Computed values

Formula & System & Method & Calculated band-gap energy [eV] \\
\hline
Fe3C-type Pt$_{3}$Si(0 0 1) surface & 8.3 Å film & HSE & 0.00 \\